Calculated properties

r²SCAN+rVV10 predicts that C6H17NO2P2 (space group P-1) has an elastic constant (C24) of -0.1 GPa, an elastic constant (C25) of -2.6 GPa, an elastic constant (C26) of 1.8 GPa, an elastic constant (C34) of -3.6 GPa, an elastic constant (C35) of 2.5 GPa and an elastic constant (C36) of -1.8 GPa.